- Ag2 Ge1 S2 Se1 (space group Cmc21, No. 36): r²SCAN maximum phonon frequency 429 cm⁻¹, highest long-wavelength LO phonon frequency ωLO 427 cm⁻¹, phonon band center 161 cm⁻¹, Debye temperature θD from the average phonon frequency 308 K, largest phonon band gap 104 cm⁻¹, energy of zero-point lattice vibrations 29.9 meV atom⁻¹